{"formula": "ordered TiSSe0.5Te0.5", "sg": "P3m1, #156", "xc": "HSE06", "remark": "doubtful: it includes the strain energy of another functional's geometry", "E_form [eV atom⁻¹]": -1.24}
{"formula": "BaZrGe2O7", "sg": "C2", "case": "holes", "xc": "HSE06 with spin–orbit coupling", "S at carrier concentration 1e+18 cm⁻³ and T = 300 K [uV/K]": 664, "S at carrier concentration 1e+19 cm⁻³ and T = 300 K [uV/K]": 466, "S at carrier concentration 1e+20 cm⁻³ and T = 300 K [uV/K]": 275, "S at carrier concentration 1e+21 cm⁻³ and T = 300 K [uV/K]": 121}
{"formula": "YLa2MgN", "sg": "P4/mmm, #123", "case": "neutral La vacancy, 30-atom supercell, referenced to the pure elements", "xc": "PET-MAD-S 1.6 (machine-learned potential)", "formation energy E_f [eV]": 2.27}
{"formula": "In2TiF6", "sg": "C2/m", "case": "+1.5% shear strain between [001] and [010]", "xc": "PBEsol", "lowest optical phonon frequency at Γ (imaginary shown as negative) [cm-1]": 31.41, "ε∞ (isotropic average)": 4.008, "zero-frequency electronic refractive index (directional average)": 2.002}
{"formula": "cristobalite-type BAsO4", "sg": "I-4, #82", "xc": "r²SCAN+rVV10", "E_form [eV atom⁻¹]": -1.85}
{"formula": "Rb2SeBr4Cl2", "sg": "I4/mmm", "xc": "r²SCAN+rVV10", "volume per atom [Å^3/atom]": 30.4}
{"formula": "alpha-AlCaF5", "xc": "r²SCAN", "low-frequency dielectric constant": 5.7}
{"formula": "MgGeS3O12", "sg": "R3c, #161", "xc": "r²SCAN+U, scaled to measurement", "Mn²⁺ luminescence energy from r2SCAN+U [eV]": 2.14}
{"formula": "ZnSnPbTe3", "sg": "I4mm, #107", "xc": "PBEsol", "remark": "without LO-TO splitting", "maximum zone-center phonon frequency (no LO-TO splitting) [cm-1]": 154}
{"formula": "AcHBrCl", "sg": "R3m, #160", "xc": "r²SCAN with spin–orbit coupling", "spin splitting of the valence band [meV]": 140, "SOC-induced conduction-band spin splitting [meV]": 0.00}
{"formula": "La12Co6Te", "sg": "Im-3", "xc": "r²SCAN", "N(EF) with SOC [per eV per atom]": 0.74}
{"formula": "ordered Mg0.2Hg0.8Te", "sg": "I-4m2, #119", "xc": "r²SCAN+rVV10", "modulus of elasticity in shear [GPa]": 13.2, "E [GPa]": 35.9, "Poisson's ratio": 0.36, "crystal density [g/cm3]": 7.06, "hydrostatic bulk modulus [GPa]": 42.1, "AU": 1.2}
{"formula": "Mg3ZnTe4", "sg": "P-43m", "xc": "r²SCAN", "modulus of elasticity in shear [GPa]": 16, "E [GPa]": 41}
{"formula": "AlHf3CN", "sg": "P-3m1, #164", "case": "neutral Hf vacancy (next to 6 C), periodic cell with 48 atoms", "xc": "r²SCAN", "near-Fermi-level density of states (DOS, window half-width ≈ 0.4 eV) [states/eV per atom]": 0.346}
{"formula": "InGaNBi", "sg": "P3m1", "xc": "r²SCAN+SOC", "remark": "doubtful", "⟨vF⟩ [10⁵ m/s]": 7.696}
{"formula": "Sc2CaO4", "sg": "Pnma, #62", "case": "(001) surface plane, outermost layer O, subsurface O and Ca, from the bulk band edges", "xc": "r²SCAN", "valence band maximum below the vacuum level [eV]": 6.12}
{"formula": "NbLiF6", "sg": "R-3, #148", "case": "electrons", "xc": "r²SCAN with spin–orbit coupling", "remark": "The electrons are so heavy that they may hop rather than move in bands, which the calculation assumes", "S at carrier concentration 1e+18 cm⁻³ and T = 300 K [uV/K]": -866, "S at carrier concentration 1e+19 cm⁻³ and T = 300 K [uV/K]": -667, "S at carrier concentration 1e+20 cm⁻³ and T = 300 K [uV/K]": -469, "S at carrier concentration 1e+21 cm⁻³ and T = 300 K [uV/K]": -270}
{"formula": "TaZr2C2N", "sg": "I4/mmm, #139", "xc": "MACE-MPA-0 (machine-learned potential)", "lowest optical phonon frequency at Γ (imaginary shown as negative) [cm-1]": 117.8}
{"formula": "Rb5As2I2", "sg": "Cmce, #64", "xc": "r²SCAN+rVV10", "magnetization [T]": 0.032, "spin polarization at the Fermi level [%]": -100}
{"formula": "amorphous O0.6Zn0.2Sn0.2", "case": "H in an interstitial position, average over sites, Fermi level at the valence band maximum, referenced to the H2 molecule", "xc": "HSE06", "remark": "this method failed its lab check; a learned potential made the glass", "formation energy in charge state +1 [eV]": -3.32}
{"formula": "BaNaP3O9", "sg": "P212121, #19", "case": "evaluated at temperature T = 600 K", "xc": "r²SCAN", "median phonon group velocity (heat-carrying modes) [km s⁻¹]": 2.2}
{"formula": "AgYO2", "sg": "P63/mmc, #194", "case": "at 8 GPa", "xc": "r²SCAN", "a [Å]": 3.414, "unit-cell edge length c [Å]": 12.28, "crystal density [g/cm3]": 6.130, "mean NN distance [Å]": 2.075, "shortest bond length from Y to its first coordination sphere [Å]": 2.232, "maximum distance from Y to its first-shell neighbors [Å]": 2.232}
{"formula": "GaSbTe", "sg": "Pnma, #62", "xc": "HSE06", "calculated smallest direct gap [eV]": 1.05}
{"formula": "Si8C6SnGe", "sg": "Pm", "xc": "LDA", "near-Fermi-level density of states (DOS, window half-width ≈ 0.4 eV) [states/eV per atom]": 0.143}
{"formula": "PtFe7N2", "sg": "Fm-3m, #225", "xc": "r²SCAN", "R(450 nm) [%]": 50, "R(550 nm) [%]": 51, "R(633 nm) [%]": 50, "R(650 nm) [%]": 50}
{"formula": "MnCoMg14O16", "sg": "P4/mmm, #123", "case": "evaluated at temperature T = 600 K", "xc": "r²SCAN+U", "lattice thermal conductivity along the a axis within a single 100 nm grain [W/m·K]": 7.5, "lattice thermal conductivity κL of an individual 100 nm crystallite along the b axis [W/m·K]": 7.5, "κL ∥ c (within one 100 nm grain) [W/m·K]": 8.2}
{"formula": "CuSi2P3", "sg": "Cc, #9", "case": "Cu-on-Si antisite, lattice site 4a (0.01 0.25 0.5), growth environment most favourable for its incorporation", "xc": "r²SCAN with HSE06 band edges", "remark": "further charges may be stable", "E_form (EF at midgap) [eV]": 1.36}
{"formula": "Pd6MnTa", "sg": "P4/mmm, #123", "xc": "r²SCAN", "modulus of elasticity in shear [GPa]": 86, "E [GPa]": 223}
{"formula": "Ga4Zn3ScLa2", "sg": "P-4m2, #115", "xc": "r²SCAN", "number of 3d electrons per zinc atom in filled states": 9.9, "EF-referenced center of mass of the occupied Zn 3d partial DOS [eV]": -7.41, "number of 4s electrons per gallium atom in filled states": 1.3, "EF-referenced center of mass of the occupied Ga 4s partial DOS [eV]": -6.20, "number of 4p electrons per gallium atom in filled states": 2.7, "EF-referenced center of mass of the occupied Ga 4p partial DOS [eV]": -2.20}
{"formula": "In3PbNa3O8", "sg": "R-3m, #166", "xc": "r²SCAN", "average Na Bader charge [e]": 0.88, "average Pb Bader charge [e]": 2.02, "average In Bader charge [e]": 1.90, "average O Bader charge [e]": -1.29}
{"formula": "Y2C2Se", "sg": "C2/c, #15", "xc": "r²SCAN", "number of 4d electrons per yttrium atom in filled states": 1.9, "number of 2p electrons per carbon atom in filled states": 3.1, "number of 4p electrons per selenium atom in filled states": 4.7, "EF-referenced center of mass of the occupied Se 4p partial DOS [eV]": -3.82}
{"formula": "Au2SrO4", "sg": "I41/a, #88", "case": "O vacancy", "xc": "r²SCAN with HSE06 band edges", "emission bandwidth at room temperature for hole capture by a center of charge -1 [eV]": 0.35}